Simulation summary

| Crystal | Symmetry | System | Functional | Remark | Result | measured |
|---|---|---|---|---|---|---|
| amorphous In14Sb10Te76 | - | - | r²SCAN with HSE06's shift | a learned potential made the glass | index of refraction at 1550 nm 4.562 | - |
| InSb<sub>3</sub>Se<sub>6</sub> | R3m, rhombohedral | - | r²SCAN+rVV10 | - | theoretical bandgap 0.39 eV | - |
| DyCu4Au | F-43m | - | r2SCAN | - | shear modulus 44.9 GPa; Young's modulus of elasticity 121 GPa; negative ratio of transverse to axial strain 0.35; density 11.6 g/cm³; inverse volume compressibility 134 GPa; universal elastic anisotropy index 0.02 | - |
| CoTeO<sub>4</sub> | P2/m, monoclinic | - | r²SCAN+U+rVV10 | - | Co 3d PDOS per atom integrated over occupied states 7.2; DOS-weighted average of E − E<sub>VBM</sub> over occupied Co 3d states -2.67 eV; Te 5s PDOS per atom integrated over occupied states 0.8; DOS-weighted average of E − E<sub>VBM</sub> over occupied Te 5s states -10.64 eV; Te 5p PDOS per atom integrated over occupied states 1.3; DOS-weighted average of E − E<sub>VBM</sub> over occupied Te 5p states -6.51 eV | - |
| LiLuMg<sub>12</sub>Se<sub>13</sub>S | P3m1, trigonal | gap: G0W0, wavelength: 589, thickness: 500 | r²SCAN with independent particles and G0W0's gap, where absorption reaches 1 per μm | by direct transitions alone, 0.90 eV above the indirect gap | threshold energy hν for an absorption coefficient of 1 per micron 2.49 eV | - |
| AlHTe | P1, triclinic | - | r²SCAN+rVV10 shifted to the HSE06 gap | - | theoretical absorption onset relative to the band gap 0.79 eV; threshold energy for direct absorption of 10 per micrometer 3.67 eV; α<sub>dir</sub>(589 nm) 0.00 per μm; ideal PCE at 0.5 μm absorber thickness (direct transitions only) 2.5 % | - |
| Pb<sub>3</sub>GeO<sub>5</sub> | P2<sub>1</sub>, monoclinic | - | r²SCAN with HSE06 band edges | - | n-type Fermi-level limit below the conduction band edge 0.33 eV | - |
| BaAg5 | P6/mmm | - | r2SCAN | - | average on-site IFC (Ba) 51 N/m; average on-site IFC (Ag) 65 N/m | - |
| β′-MoO<sub>3</sub> | P2<sub>1</sub>/c, monoclinic | - | r2SCAN | - | energy above the convex hull 0.0 meV atom⁻¹; E<sub>coh</sub> 5.61 eV per atom; density 4.46 g/cm³ | MoO3 (orthorhombic, Pnma): density = 4.69 g/cm³; MoO3 (rhombic, Pnma): cohesive energy = 5.5367 eV per atom (0 K) |
| La3SbO3 | C2/m | Te on Sb's site, in the growth that favours it most | r²SCAN with HSE06 band edges | - | ΔH<sub>f</sub> (E<sub>F</sub> = E<sub>VBM</sub> + E<sub>g</sub>/2) 0.53 eV | - |
| ZnSc2SeTe3 | P1 | - | PBEsol | - | E<sub>f</sub> -0.82 eV per atom | - |
| KPt<sub>2</sub>Se<sub>3</sub> | R-3m, rhombohedral | conduction-band electrons | r²SCAN + SOC | The undoped crystal's own electrons and holes change the coefficient by 10 μV/K or more up to 10¹⁸ per cm³ at 900 K, and the second set's often at heavier doping and lower temperature too. Those values hang on the gap, and on giving electrons and holes the same relaxation time. r2SCAN usually makes a gap too narrow. HSE06 gives these bands a gap of 1.44 eV | thermoelectric power at 900 K and a carrier density of 1e+18 cm⁻³ -501 μV K⁻¹; thermoelectric power at 900 K and a carrier density of 1e+19 cm⁻³ -425 μV K⁻¹; thermoelectric power at 900 K and a carrier density of 1e+20 cm⁻³ -236 μV K⁻¹; thermoelectric power at 900 K and a carrier density of 1e+21 cm⁻³ -89 μV K⁻¹ | - |
| TlNpO<sub>2</sub>(CO<sub>3</sub>) | P6<sub>3</sub>/mmc, hexagonal | - | r2SCAN | - | n-type DOS effective mass 24 m_0; effective DOS N<sub>c</sub> (T = 300 K) 2.9e+21 per cm³; splitting between the lowest CB and the next like-spin CB 0.00 eV; hole DOS mass m<sub>dh</sub> 29 m_0; valence-band effective DOS at 300 K 3.9e+21 per cm³; E(VB) − E(VB−1) in the spin channel of the valence-band maximum 0.00 eV | - |
| LaKF<sub>4</sub> | P4/mmm, tetragonal | - | TASK | doubtful | directionally averaged hole effective mass (harmonic mean) 2.947 m_0 | - |
| Gd<sub>2</sub>W<sub>2</sub>O<sub>9</sub> | P2<sub>1</sub>/c, monoclinic | - | r2SCAN | - | average volume per atom 12.4 Å³/atom | - |
| Mn<sub>3</sub>Ge<sub>7</sub> | Im-3m, cubic | - | r2SCAN | - | maximum local magnetic moment 2.13 μB; net magnetization 0.00 T; Fermi-level spin polarization magnitude 0.00 %; FM stabilisation energy against the most favourable competing order -66 meV per magnetic atom | - |
| FeNi12As3 | P4/mmm | - | r²SCAN + SOC | - | spin magnetization μ₀M 0.59 T | - |
| K<sub>2</sub>MnV<sub>2</sub>O<sub>7</sub> | P-42<sub>1</sub>m, tetragonal | - | r²SCAN+U | - | maximum phonon frequency 977 cm⁻¹; highest Γ-point LO phonon wavenumber 975 cm⁻¹; ⟨ω<sub>ph</sub>⟩ 346 cm⁻¹; Θ<sub>D</sub> from the first moment of the phonon DOS 663 K; width of the widest forbidden frequency range between phonon bands 232 cm⁻¹; zero-point energy 64.3 meV atom⁻¹ | - |
| CsSrAsS4 | P21/m | - | HSE06 | - | theoretical min. direct gap 3.17 eV; theoretical band gap with SOC 3.17 eV | - |
| NdPt<sub>2</sub>Ge<sub>2</sub> | I4/mmm, tetragonal | - | r2SCAN | - | density 11.8 g/cm³ | - |
| Cu<sub>2</sub>Ag<sub>3</sub>Au<sub>3</sub> | Immm, orthorhombic | - | r2SCAN | - | mean Bader charge on copper atoms 0.27 e; mean Bader charge on silver atoms 0.15 e; mean Bader charge on gold atoms -0.33 e | - |
| VRhSn | F-43m, cubic | - | r2SCAN | - | maximum polar-mode LO frequency ω<sub>LO</sub> 270 cm⁻¹ | - |
| HfCuSi | Pnma, orthorhombic | - | r2SCAN | - | size of the Cu NMR quadrupolar coupling C<sub>Q</sub> 8.72 MHz; highest ν<sub>NQR</sub>(Cu) 4.67 MHz; silicon electric field gradient (V<sub>zz</sub>) 3.04 ×10²¹ V/m²; electric field gradient asymmetry η at the silicon nucleus 0.18 | - |
| Y2CdCl8 | C2/m | - | r²SCAN+rVV10 | - | hole DOS mass m<sub>dh</sub> 6.7 m_0; valence-band effective DOS at 300 K 4.3e+20 per cm³; energy separation between the two highest valence bands 0.13 eV | - |
| MgZn<sub>2</sub>O<sub>3</sub> | Imm2, orthorhombic | temperature: 300 K | r2SCAN | - | frequency below which phonons contribute 50% of κ<sub>L</sub> in 100 nm grains 98 cm⁻¹; frequency below which phonons contribute 90% of κ<sub>L</sub> in 100 nm grains 224 cm⁻¹ | - |
| Ho3Fe4Ge4 | Immm | - | r2SCAN | - | average volume per atom 17.4 Å³/atom | - |
| GeSi<sub>2</sub>N<sub>4</sub> | Fd-3m, cubic | - | r2SCAN | - | net magnetization 0.00 μB/atom | - |
| alpha-GaGeTe | - | - | r²SCAN+rVV10 | - | average atomic basin volume of gallium from Bader analysis 18.6 Å³; average atomic basin volume of germanium from Bader analysis 24.0 Å³; average atomic basin volume of tellurium from Bader analysis 40.4 Å³ | - |
| Ge4 La1 Ni2 Sr1 | #38 | - | r2SCAN | - | ratio of absorption cross-section to particle volume for a small sphere suspended in water at wavelengths of 400 to 700 nm 17 μm²/μm³; ratio of absorption cross-section to particle volume for a small sphere suspended in water at wavelengths of 700 to 1350 nm 8.4 μm²/μm³ | - |
| Au<sub>2</sub>SbS<sub>2</sub> | C2/m, monoclinic | conduction-band electrons | HSE06 + SOC | - | peak relaxation-time-normalized power factor at 300 K 10 ×10¹⁰ W/(m K² s); peak relaxation-time-normalized power factor at 600 K 20 ×10¹⁰ W/(m K² s); peak relaxation-time-normalized power factor at 900 K 31 ×10¹⁰ W/(m K² s) | - |
| Sr2In3Ge | Cm | - | r2SCAN | - | unscreened intraband plasma energy 3.05 eV; smallest eigenvalue of the unscreened plasma frequency tensor 2.29 eV; lowest-energy plasmon 11.48 eV; α<sub>s</sub> (opaque sample) 44 %; daylight transmittance of a 10 nm film 17 %; hyperbolic bandwidth 0.00 eV | - |
| ordered CdSe<sub>0.6</sub>Te<sub>0.4</sub> | Imm2, orthorhombic | +0.8% equibiaxial strain in (010) | PBEsol | - | lowest zone-center optical phonon frequency (negative if imaginary) 29.93 cm⁻¹ | - |